DFT results

interface of InAs with InAlAs (In fraction 0.8125), coherently strained to (001)-oriented InAs / HSE06+SOC / conduction band offset of In0.8125Al0.1875As with respect to InAs 0.240 eV / valence band offset of InAs with respect to In0.8125Al0.1875As 0.049 eV / theoretical bandgap of InAs 0.300 eV / theoretical bandgap of In0.8125Al0.1875As 0.589 eV
Ba2Ga5Sn3 in C2/c / DFT-r2SCAN / electric field gradient (EFG) Vzz at barium nuclei -2.06 ×10²¹ V/m² / asymmetry parameter of the electric field gradient at Ba 0.31 / absolute value of the nuclear quadrupole coupling constant of barium 11.7 MHz / highest NQR transition frequency for Ba 5.96 MHz